KLuPo₂ [R3̄m] was studied in r2SCAN+rVV10, where its m_e* (∥ ab) equals 0.37 m_e and its conduction-band effective mass along c equals 0.85 m_e.